DFT results

HSE06 + spin-orbit coupling predicts that holes in InGaSnF6 in P3m1 has a highest power factor over relaxation time (300 K) of 15 ×10¹⁰ W/(m K² s), a highest power factor over relaxation time (600 K) of 24 ×10¹⁰ W/(m K² s) and a highest power factor over relaxation time (900 K) of 25 ×10¹⁰ W/(m K² s). HSE06 + spin-orbit coupling gives electron transport in Cu2ZnSiTeS3 in Cm a highest power factor over relaxation time (with a coefficient of at least 100 microvolt per K, 300 K) of 2.8 ×10¹⁰ W/(m K² s), a highest power factor over relaxation time (with a coefficient of at least 100 microvolt per K, 600 K) of 14 ×10¹⁰ W/(m K² s) and a highest power factor over relaxation time (with a coefficient of at least 100 microvolt per K, 900 K) of 39 ×10¹⁰ W/(m K² s). r2SCAN + spin-orbit coupling predicts that holes in Ba2Ca2BiSbO in I4mm (remark: The undoped crystal's own electrons and holes change the coefficient by 10 μV/K or more up to 10¹⁹ per cm³ at 600 K and up to 10¹⁹ at 900 K, and the second set's often at heavier doping and lower temperature too. Those values hang on the gap, and on giving electrons and holes the same relaxation time. r2SCAN usually makes a gap too narrow. HSE06 gives these bands a gap of 0.39 eV) has a highest power factor over relaxation time (300 K) of 4.1 ×10¹⁰ W/(m K² s), a highest power factor over relaxation time (600 K) of 8.9 ×10¹⁰ W/(m K² s) and a highest power factor over relaxation time (900 K) of 12 ×10¹⁰ W/(m K² s). r2SCAN + spin-orbit coupling predicts that electrons in Sr2LaBiO6 in P21/c has a highest power factor over relaxation time (300 K) of 7.5 ×10¹⁰ W/(m K² s), a highest power factor over relaxation time (600 K) of 23 ×10¹⁰ W/(m K² s) and a highest power factor over relaxation time (900 K) of 36 ×10¹⁰ W/(m K² s). r2SCAN + spin-orbit coupling gives hole carriers in Ba2Cu2ZrS5 in C2/m (remark: The undoped crystal's own electrons and holes change the coefficient by 10 μV/K or more up to 10¹⁹ per cm³ at 600 K and up to 10²⁰ at 900 K, and the second set's often at heavier doping and lower temperature too. Those values, of which some even have their sign reversed, hang on the gap, and on giving electrons and holes the same relaxation time. r2SCAN usually makes a gap too narrow. HSE06 gives these bands a gap of 0.95 eV) a highest power factor over relaxation time (300 K) of 7.3 ×10¹⁰ W/(m K² s), a highest power factor over relaxation time (600 K) of 20 ×10¹⁰ W/(m K² s) and a highest power factor over relaxation time (900 K) of 32 ×10¹⁰ W/(m K² s). r2SCAN + spin-orbit coupling predicts that hole carriers in C15b Laves phase MgCu4Sn (remark: The undoped crystal's own electrons and holes change the coefficient by 10 μV/K or more up to 10²¹ per cm³ at 300 K, up to 10²¹ at 600 K and up to 10²¹ at 900 K, and the second set's often at heavier doping and lower temperature too. Those values hang on the overlap, and on giving electrons and holes the same relaxation time. r2SCAN can close a real gap. HSE06 gives these bands no gap) has a highest power factor over relaxation time (300 K) of 2.3 ×10¹⁰ W/(m K² s), a highest power factor over relaxation time (600 K) of 9.9 ×10¹⁰ W/(m K² s) and a highest power factor over relaxation time (900 K) of 22 ×10¹⁰ W/(m K² s). r2SCAN + spin-orbit coupling gives hole carriers in SrCaSn2O6 in Pmn21 a highest power factor over relaxation time (300 K) of 14 ×10¹⁰ W/(m K² s), a highest power factor over relaxation time (600 K) of 20 ×10¹⁰ W/(m K² s) and a highest power factor over relaxation time (900 K) of 21 ×10¹⁰ W/(m K² s). r2SCAN + spin-orbit coupling gives holes in TiS2 in R-3m (remark: The undoped crystal's own electrons and holes change the coefficient by 10 μV/K or more up to 10¹⁹ per cm³ at 300 K, up to 10²⁰ at 600 K and up to 10²⁰ at 900 K, and the second set's often at heavier doping and lower temperature too. Those values hang on the gap, and on giving electrons and holes the same relaxation time. r2SCAN usually makes a gap too narrow. HSE06 gives these bands a gap of 0.61 eV) a highest power factor over relaxation time (300 K) of 10 ×10¹⁰ W/(m K² s), a highest power factor over relaxation time (600 K) of 27 ×10¹⁰ W/(m K² s) and a highest power factor over relaxation time (900 K) of 49 ×10¹⁰ W/(m K² s). r2SCAN + spin-orbit coupling predicts that holes in Zn2NI in Pnma has a highest power factor over relaxation time (300 K) of 14 ×10¹⁰ W/(m K² s), a highest power factor over relaxation time (600 K) of 25 ×10¹⁰ W/(m K² s) and a highest power factor over relaxation time (900 K) of 28 ×10¹⁰ W/(m K² s). HSE06 + spin-orbit coupling gives hole carriers in Ba5Ta4O15 in P-3m1 a highest power factor over relaxation time (300 K) of 6.9 ×10¹⁰ W/(m K² s), a highest power factor over relaxation time (600 K) of 15 ×10¹⁰ W/(m K² s) and a highest power factor over relaxation time (900 K) of 20 ×10¹⁰ W/(m K² s). r2SCAN + spin-orbit coupling gives electron transport in orthorhombic magnesium tin nitride a highest power factor over relaxation time (300 K) of 1.7 ×10¹⁰ W/(m K² s), a highest power factor over relaxation time (600 K) of 4.7 ×10¹⁰ W/(m K² s) and a highest power factor over relaxation time (900 K) of 8.5 ×10¹⁰ W/(m K² s). r2SCAN + spin-orbit coupling gives hole carriers in InGeTaO6 in P-31c a highest power factor over relaxation time (300 K) of 27 ×10¹⁰ W/(m K² s), a highest power factor over relaxation time (600 K) of 33 ×10¹⁰ W/(m K² s) and a highest power factor over relaxation time (900 K) of 33 ×10¹⁰ W/(m K² s). HSE06 + spin-orbit coupling predicts that electron transport in Cu2CdSiSe3S in Cm has a highest power factor over relaxation time (300 K) of 1.6 ×10¹⁰ W/(m K² s), a highest power factor over relaxation time (600 K) of 4.3 ×10¹⁰ W/(m K² s) and a highest power factor over relaxation time (900 K) of 11 ×10¹⁰ W/(m K² s). HSE06 + spin-orbit coupling predicts that electron transport in Ba3Y4O9 in R32 has a highest power factor over relaxation time (300 K) of 6.6 ×10¹⁰ W/(m K² s), a highest power factor over relaxation time (600 K) of 11 ×10¹⁰ W/(m K² s) and a highest power factor over relaxation time (900 K) of 13 ×10¹⁰ W/(m K² s). r2SCAN + spin-orbit coupling predicts that hole carriers in defect chalcopyrite zinc gallium selenide has a highest power factor over relaxation time (300 K) of 9.3 ×10¹⁰ W/(m K² s), a highest power factor over relaxation time (600 K) of 31 ×10¹⁰ W/(m K² s) and a highest power factor over relaxation time (900 K) of 54 ×10¹⁰ W/(m K² s). HSE06 + spin-orbit coupling predicts that hole carriers in Sr2TaN3 in C2/c has a highest power factor over relaxation time (300 K) of 13 ×10¹⁰ W/(m K² s), a highest power factor over relaxation time (600 K) of 20 ×10¹⁰ W/(m K² s) and a highest power factor over relaxation time (900 K) of 22 ×10¹⁰ W/(m K² s). HSE06 + spin-orbit coupling predicts that electrons in omeiite (OsAs2) in Pnnm has a highest power factor over relaxation time (with a coefficient of at least 100 microvolt per K, 300 K) of 9.3 ×10¹⁰ W/(m K² s). HSE06 + spin-orbit coupling gives electron transport in platinum diselenide in R-3m a highest power factor over relaxation time (300 K) of 29 ×10¹⁰ W/(m K² s), a highest power factor over relaxation time (600 K) of 81 ×10¹⁰ W/(m K² s) and a highest power factor over relaxation time (900 K) of 140 ×10¹⁰ W/(m K² s). r2SCAN+U + spin-orbit coupling gives hole carriers in CoInTeO6 in P312 a highest power factor over relaxation time (300 K) of 19 ×10¹⁰ W/(m K² s), a highest power factor over relaxation time (600 K) of 32 ×10¹⁰ W/(m K² s) and a highest power factor over relaxation time (900 K) of 34 ×10¹⁰ W/(m K² s). HSE06 + spin-orbit coupling gives hole carriers in Ba3Si2As4 in C2/c a highest power factor over relaxation time (300 K) of 13 ×10¹⁰ W/(m K² s), a highest power factor over relaxation time (600 K) of 21 ×10¹⁰ W/(m K² s) and a highest power factor over relaxation time (900 K) of 25 ×10¹⁰ W/(m K² s). HSE predicts that electron transport in TbAgSe2 in I41md has a highest power factor over relaxation time (300 K) of 11 ×10¹⁰ W/(m K² s), a highest power factor over relaxation time (600 K) of 33 ×10¹⁰ W/(m K² s) and a highest power factor over relaxation time (900 K) of 57 ×10¹⁰ W/(m K² s). HSE06 + spin-orbit coupling gives hole carriers in niobium(V) oxybromide in P-421m a highest power factor over relaxation time (300 K) of 9.8 ×10¹⁰ W/(m K² s), a highest power factor over relaxation time (600 K) of 14 ×10¹⁰ W/(m K² s) and a highest power factor over relaxation time (900 K) of 15 ×10¹⁰ W/(m K² s). HSE06 + spin-orbit coupling gives hole carriers in BaIn2Te4 in Cccm a highest power factor over relaxation time (300 K) of 6.4 ×10¹⁰ W/(m K² s), a highest power factor over relaxation time (600 K) of 17 ×10¹⁰ W/(m K² s) and a highest power factor over relaxation time (900 K) of 27 ×10¹⁰ W/(m K² s). r2SCAN + spin-orbit coupling predicts that hole carriers in dimagnesium carbide in Fm-3m (remark: The undoped crystal's own electrons and holes change the coefficient by 10 μV/K or more up to 10¹⁸ per cm³ at 900 K, and the second set's often at heavier doping and lower temperature too. Those values hang on the gap, and on giving electrons and holes the same relaxation time. r2SCAN usually makes a gap too narrow. HSE06 gives these bands a gap of 1.39 eV) has a highest power factor over relaxation time (300 K) of 41 ×10¹⁰ W/(m K² s), a highest power factor over relaxation time (600 K) of 93 ×10¹⁰ W/(m K² s) and a highest power factor over relaxation time (900 K) of 140 ×10¹⁰ W/(m K² s). r2SCAN + spin-orbit coupling predicts that electron transport in cubic strontium disilicide (remark: The undoped crystal's own electrons and holes change the coefficient by 10 μV/K or more up to 10²⁰ per cm³ at 300 K, up to 10²¹ at 600 K and up to 10²¹ at 900 K, and the second set's often at heavier doping and lower temperature too. Those values, of which some even have their sign reversed, hang on the overlap, and on giving electrons and holes the same relaxation time. r2SCAN can close a real gap. HSE06 gives these bands a gap of 0.05 eV) has a highest power factor over relaxation time (300 K) of 9.5 ×10¹⁰ W/(m K² s), a highest power factor over relaxation time (600 K) of 12 ×10¹⁰ W/(m K² s) and a highest power factor over relaxation time (900 K) of 8.4 ×10¹⁰ W/(m K² s). HSE06 + spin-orbit coupling gives electrons in Sr3SnTe4 in P4/mmm a highest power factor over relaxation time (with a coefficient of at least 100 microvolt per K, 300 K) of 7.9 ×10¹⁰ W/(m K² s) and a highest power factor over relaxation time (with a coefficient of at least 100 microvolt per K, 600 K) of 34 ×10¹⁰ W/(m K² s). HSE06 + spin-orbit coupling gives electrons in BeCdSn2P4 in I-4 a highest power factor over relaxation time (300 K) of 14 ×10¹⁰ W/(m K² s), a highest power factor over relaxation time (600 K) of 46 ×10¹⁰ W/(m K² s) and a highest power factor over relaxation time (900 K) of 82 ×10¹⁰ W/(m K² s). HSE06 + spin-orbit coupling gives hole carriers in SrAs in P-62m a highest power factor over relaxation time (300 K) of 3.8 ×10¹⁰ W/(m K² s), a highest power factor over relaxation time (600 K) of 13 ×10¹⁰ W/(m K² s) and a highest power factor over relaxation time (900 K) of 22 ×10¹⁰ W/(m K² s). r2SCAN + spin-orbit coupling gives electron transport in aluminium titanate in Cmc21 a highest power factor over relaxation time (300 K) of 17 ×10¹⁰ W/(m K² s), a highest power factor over relaxation time (600 K) of 27 ×10¹⁰ W/(m K² s) and a highest power factor over relaxation time (900 K) of 30 ×10¹⁰ W/(m K² s). r2SCAN + spin-orbit coupling predicts that hole carriers in RuPS in P21/c (remark: The undoped crystal's own electrons and holes change the coefficient by 10 μV/K or more up to 10¹⁸ per cm³ at 600 K and up to 10¹⁹ at 900 K, and the second set's often at heavier doping and lower temperature too. Those values hang on the gap, and on giving electrons and holes the same relaxation time. r2SCAN usually makes a gap too narrow. HSE06 gives these bands a gap of 1.23 eV) has a highest power factor over relaxation time (300 K) of 14 ×10¹⁰ W/(m K² s), a highest power factor over relaxation time (600 K) of 40 ×10¹⁰ W/(m K² s) and a highest power factor over relaxation time (900 K) of 60 ×10¹⁰ W/(m K² s). HSE06 + spin-orbit coupling predicts that hole carriers in BaGaAlO4 in C2 has a highest power factor over relaxation time (300 K) of 8.3 ×10¹⁰ W/(m K² s), a highest power factor over relaxation time (600 K) of 12 ×10¹⁰ W/(m K² s) and a highest power factor over relaxation time (900 K) of 13 ×10¹⁰ W/(m K² s). HSE06 + spin-orbit coupling gives hole carriers in LaZnPO in P4/nmm a highest power factor over relaxation time (300 K) of 15 ×10¹⁰ W/(m K² s), a highest power factor over relaxation time (600 K) of 34 ×10¹⁰ W/(m K² s) and a highest power factor over relaxation time (900 K) of 51 ×10¹⁰ W/(m K² s).